Calculated properties

Q: What does HSE give for AsNb$_{2}$Rb$_{3}$Se$_{11}$ (Cc)?
A: The unit cell volume is 2101 Å³ and the number of atoms in the cell is 68.

Task: estimate the HSE result for ordered ZrTe$_{0.75}$S$_{0.25}$ (Pm).
Answer: unit cell volume 182.5 Å³, number of atoms in the cell 8 and volume per atom 22.81 Å³

Task: estimate the HSE result for In$_{4}$Na$_{16}$SiTe$_{12}$ (I23).
Answer: cell volume 2004 Å³ and number of atoms in the cell 66

Q: What does GGA-PBEsol give for Cd$_{3}$STe$_{3}$Zn (R3m)?
A: The cell volume (hexagonal axes) is 721.7 Å³ and the number of formula units Z is 3.

Task: estimate the r²SCAN+rVV10 result for ordered CsI$_{0.75}$Cl$_{0.25}$ (P4/mmm).
Answer: cell volume V 695.4 Å³, number of atoms in the cell 16 and volume per atom 43.46 Å³

Q: What does GGA-PBEsol give for K$_{3}$ORb (Cmcm)?
A: The cell volume (20 atoms) is 1069 Å³ and the volume per atom is 53.43 Å³.

Task: estimate the r²SCAN+rVV10 result for Bi$_{2}$Cs$_{4}$O$_{5}$ (C2/m).
Answer: unit cell volume (Z = 2) 571.3 Å³ and volume per atom 25.97 Å³

Task: estimate the r²SCAN result for KScSeTe (R3m).
Answer: volume of the conventional unit cell (hexagonal axes) 351.4 Å³, number of formula units Z 3 and volume per atom 29.28 Å³

Task: estimate the AM05 result for A15 Nb$_{3}$Pb.
Answer: conventional cell volume (Z = 2) 149.0 Å³

Task: estimate the PET-OMat-S (machine-learned potential) result for stannite-type Cu$_{2}$GeSe$_{4}$Zn.
Answer: unit cell volume (Z = 2) 360.7 Å³

Q: What does optB86b-vdW give for N$_{3}$NbWZr (P$\bar{3}$m1)?
A: The unit-cell volume (Z = 2) is 131.2 Å³.

Q: What does PET-OMAD-S (machine-learned potential) give for Ag$_{2}$AsCuS$_{4}$ (I$\bar{4}$)?
A: The cell volume is 324.9 Å³ and the number of formula units Z is 2.